Computed values

- Ag2ZnSi2 in C2/m: DFT-r2SCAN unit cell volume 179.3 Å³, number of formula units Z 2
- Ga7As3Sb4 in R3m: PET-MAD-S 1.6+D3(BJ) (machine-learned potential) cell volume (hexagonal axes, 42 atoms) 1085 Å³, volume per atom 25.83 Å³
- Ga2AlBP4 in Cm: DFT-PBEsol volume of the unit cell (16 atoms) 284.8 Å³, volume per atom 17.80 Å³
- VNb3C2N2 in P4/mmm: r2SCAN-L unit cell volume (8 atoms) 84.53 Å³, volume per atom 10.57 Å³